First-principles data

According to PBE+D3(BJ), HfZrCl₆ (space group P312) has a conventional cell volume of 190.7 Å³ and a number of formula units Z of 1.
At the r2SCAN level, CaBi2O4 (space group C2/m) shows a unit cell volume of 242.6 Å³, a number of atoms in the cell of 14 and a volume per atom of 17.33 Å³.
At the r2SCAN level, Y2Mg2RhIr4Zn3 (space group Pm) shows a unit cell volume of 201.2 Å³, a number of formula units Z of 1 and a volume per atom of 16.77 Å³.
At the r2SCAN level, SrSi₆N₈ (space group Imm2) shows a unit cell volume of 352.2 Å³ and a number of atoms in the cell of 30.